PaC [Fm-3m] by DFT-r2SCAN → volume of the conventional unit cell (Z = 4) 131.6 Å³
ZnCdCaAs2 [P3m1] by DFT-r2SCAN → volume of the conventional unit cell (5 atoms) 113.2 Å³
ZnWN2 [P63/mmc] by DFT-PBEsol → volume of the conventional unit cell 77.89 Å³, number of atoms in the cell 8, volume per atom 9.736 Å³
FeTc3O12 [R-3c] by DFT-r2SCAN → volume of the conventional unit cell (hexagonal axes) 1736 Å³, number of atoms in the cell 96
Zn4CdMgO6 [Cmmm] by MACE-MPA-0 (machine-learned potential) → volume of the conventional unit cell (24 atoms) 258.3 Å³
ZnMgO2 [P-4m2] by rigid-ion Morse (force field) → volume of the conventional unit cell (8 atoms) 95.08 Å³, volume per atom 11.88 Å³
CsBe4B3O9 [Pnma] by DFT-r2SCAN → volume of the conventional unit cell (Z = 4) 724.2 Å³
La2O2Te [I4/mmm] by r2SCAN+rVV10 → volume of the conventional unit cell 221.2 Å³, number of atoms in the cell 10
CaTiGeO5 [C2/c] by DFT-HSE06 → volume of the conventional unit cell (32 atoms) 387.8 Å³, volume per atom 12.12 Å³
CoTiGeSi [Pmn21] by SevenNet-0 (machine-learned potential) → volume of the conventional unit cell 106.9 Å³, number of formula units Z 2, volume per atom 13.36 Å³
PtRhW6 [P4/mmm] by DFT-PBEsol → volume of the conventional unit cell 122.4 Å³, number of formula units Z 1
VCrMnS3 [Cc] by DFT-r2SCAN → volume of the conventional unit cell 391.7 Å³, number of formula units Z 4
Zn2CdMgO4 [Pmm2] by rVV10 → volume of the conventional unit cell 106.5 Å³, number of atoms in the cell 8
GaZn3Ba [I4mm] by DFT-PBEsol → volume of the conventional unit cell (Z = 2) 211.3 Å³
GaFePt2 [I4/mmm] by DFT-r2SCAN → volume of the conventional unit cell (8 atoms) 114.0 Å³
AlNaKRbH2F4 [P42/mmc] by r2SCAN+rVV10 → volume of the conventional unit cell (20 atoms) 268.0 Å³